{"formula": "Cu2GeO3", "sg": "#9", "xc": "r2SCAN meta-GGA", "conventional cell volume [Å³]": 298.2, "number of formula units Z": 4}
{"formula": "CaPtCuGe2", "sg": "#119", "xc": "MS-PBEl", "cell volume V (10 atoms) [Å³]": 182.9, "volume per atom [Å³]": 18.29}